Simulation summary

1. Zr2MoB6 (No. 191): DFT (r2SCAN) E_hull 69 meV atom⁻¹, cohesive energy of the solid 6.81 eV atom⁻¹, N(EF) 0.29 per eV per atom, γ_bare 6.12 mJ/(mol K²), density 6.50 g/cm³
2. LaMg2Sb2 (No. 164): r2SCAN+rVV10 E_hull 0.0 meV atom⁻¹, cohesive energy of the solid 3.55 eV atom⁻¹, N(EF) 0.40 per eV per atom, γ_bare 4.75 mJ/(mol K²), density 4.98 g/cm³, formation energy with SOC -0.855 eV atom⁻¹
3. LaRhPd2Ga4 (No. 166): DFT (r2SCAN) E_hull 71 meV atom⁻¹, cohesive energy of the solid 4.34 eV atom⁻¹, N(EF) 0.33 per eV per atom, γ_bare 6.32 mJ/(mol K²), density 8.53 g/cm³
4. Y4Ag3Zn (Pmm2): DFT (r2SCAN) E_hull 41 meV atom⁻¹, cohesive energy of the solid 3.62 eV atom⁻¹, N(EF) 0.91 per eV per atom, γ_bare 17.12 mJ/(mol K²), density 6.34 g/cm³
5. RbAcPd6O8 (No. 200): DFT (r2SCAN) E_hull 62 meV atom⁻¹, cohesive energy of the solid 4.35 eV atom⁻¹, N(EF) 0.16 per eV per atom, γ_bare 6.1 mJ/(mol K²), density 8.55 g/cm³, formation energy with SOC -1.126 eV atom⁻¹
6. Ba2Au3 (R-3m): DFT (r2SCAN) E_hull 16 meV atom⁻¹, cohesive energy of the solid 3.66 eV atom⁻¹, N(EF) 0.54 per eV per atom, γ_bare 6.30 mJ/(mol K²), density 8.96 g/cm³, formation energy with SOC -0.770 eV atom⁻¹
7. Ag6ZnAl (No. 123): DFT (r2SCAN) E_hull 40 meV atom⁻¹, cohesive energy of the solid 2.80 eV atom⁻¹, N(EF) 0.28 per eV per atom, γ_bare 5.20 mJ/(mol K²), density 9.26 g/cm³
8. Sr3CaAl8 (P3m1): DFT (r2SCAN) E_hull 38 meV atom⁻¹, cohesive energy of the solid 3.29 eV atom⁻¹, N(EF) 0.48 per eV per atom, γ_bare 13.4 mJ/(mol K²), density 3.11 g/cm³
9. CaMgIr4 (No. 216): DFT (r2SCAN) E_hull 71 meV atom⁻¹, cohesive energy of the solid 5.75 eV atom⁻¹, N(EF) 0.55 per eV per atom, γ_bare 7.86 mJ/(mol K²), density 13.51 g/cm³, formation energy with SOC -0.384 eV atom⁻¹
10. Ce2SnH2 (I4/mmm): DFT (r2SCAN) E_hull 0.0 meV atom⁻¹, cohesive energy of the solid 3.95 eV atom⁻¹, N(EF) 0.23 per eV per atom, γ_bare 2.65 mJ/(mol K²), density 6.82 g/cm³, formation energy with SOC -0.778 eV atom⁻¹
11. Sr2Pd6GaGe (No. 12): DFT (r2SCAN) E_hull 64 meV atom⁻¹, cohesive energy of the solid 4.13 eV atom⁻¹, N(EF) 0.31 per eV per atom, γ_bare 7.3 mJ/(mol K²), density 7.64 g/cm³
12. La2RhPd3As4 (No. 115): DFT (r2SCAN) E_hull 60 meV atom⁻¹, cohesive energy of the solid 4.70 eV atom⁻¹, N(EF) 0.40 per eV per atom, γ_bare 9.5 mJ/(mol K²), density 8.54 g/cm³